- DyS (Fm-3m): r²SCAN unit cell volume 166.7 Å³, number of formula units Z 4, volume per atom 20.84 Å³
- ZB InP: GGA-PBEsol volume of the unit cell 206.8 Å³, number of atoms in the cell 8
- Ti3Zn2O (P4132): GGA-PBEsol unit cell volume (Z = 4) 307.3 Å³
- Cs2TaOBr5 (I4mm): PET-MAD-S 1.6 (machine-learned potential) volume of the unit cell 613.0 Å³, number of atoms in the cell 18, volume per atom 34.05 Å³
- In2SnGeGa2Te6 (Amm2): PET-OMAD-S (machine-learned potential) unit cell volume 655.6 Å³, number of atoms in the cell 24
- MgGeO3 (P21/m): MACE-MPA-0+D3(BJ) (machine-learned potential) volume of the unit cell 122.7 Å³, number of formula units Z 2
- Ti2RuSi2 (Immm): HSE06 volume of the unit cell 144.9 Å³, number of atoms in the cell 10
- Nb2VCo3 (P63/mmc): r²SCAN cell volume 158.9 Å³, number of atoms in the cell 12, volume per atom 13.24 Å³
- TaNbAs2 (Imm2): GGA-PBEsol cell volume 136.9 Å³, number of formula units Z 2
- CaNi5N4 (R-3m): r²SCAN unit cell volume (hexagonal axes) 642.0 Å³, number of formula units Z 6, volume per atom 10.70 Å³
- Sc3Ir2In (P4/mmm): vdW-DF3-opt1 unit cell volume 109.2 Å³, number of atoms in the cell 6
- anhydrite (CaSO4): SevenNet-0 (machine-learned potential) unit-cell volume 317.0 Å³, number of formula units Z 4
- VTcOF5 (P2/c): r2SCAN+U unit cell volume 206.9 Å³, number of formula units Z 2
- CaCu2O4 (Ccce): GGA-PBEsol unit cell volume 350.0 Å³, number of atoms in the cell 28
- Ru6Zn5P (Immm): r²SCAN volume of the conventional unit cell 317.9 Å³, number of atoms in the cell 24
- Ti2TaO6 (C2/m): r2SCAN+U cell volume V 192.6 Å³, number of formula units Z 2
- LiMnPt2 (P4/mmm): r²SCAN unit-cell volume (Z = 1) 55.92 Å³, volume per atom 13.98 Å³
- MgCd3F8 (Immm): GGA-PBEsol unit-cell volume 338.8 Å³, number of formula units Z 2, volume per atom 14.12 Å³
- In2NP (P3m1): GGA-PBEsol unit-cell volume 80.53 Å³, number of atoms in the cell 4
- Li3LaTi2Nb2O12 (R3): r²SCAN unit cell volume (hexagonal axes) 1301 Å³, number of atoms in the cell 120
- Be2SnSiAs4 (I-4): r²SCAN cell volume V 328.9 Å³, number of formula units Z 2
- Ir3Fe3Cu2 (Cmmm): PET-OMat-S (machine-learned potential) conventional cell volume (16 atoms) 206.8 Å³, volume per atom 12.92 Å³
- AuAlBr5 (C2/c): r2SCAN+rVV10 conventional cell volume (28 atoms) 870.5 Å³, volume per atom 31.09 Å³
- Zr3PtCu2Al3 (P-62m): MACE-MPA-0 (machine-learned potential) conventional cell volume 155.4 Å³, number of atoms in the cell 9, volume per atom 17.27 Å³
- K3Hg4F12 (Pm): r2SCAN+rVV10 conventional cell volume 330.6 Å³, number of formula units Z 1
- TiPdSn (P63/mmc): r²SCAN unit cell volume 104.9 Å³, number of atoms in the cell 6
- CsRbCu4Cl4I2 (Pm): GGA-PBEsol cell volume 324.1 Å³, number of formula units Z 1, volume per atom 27.01 Å³
- CeOBr2 (P63/mmc): r2SCAN+rVV10 cell volume V (Z = 2) 187.8 Å³, volume per atom 23.48 Å³
- Na3Mo4O12 (Im-3): r²SCAN unit cell volume 446.5 Å³, number of atoms in the cell 38, volume per atom 11.75 Å³
- BaSc2HfO6 (P4/mmm): r²SCAN volume of the conventional unit cell (10 atoms) 128.8 Å³
- AlAsSiSe (P3m1): r2SCAN+D4 unit-cell volume 96.32 Å³, number of formula units Z 1
- Pt3AgIn2 (P4/mmm): r²SCAN conventional cell volume (6 atoms) 103.0 Å³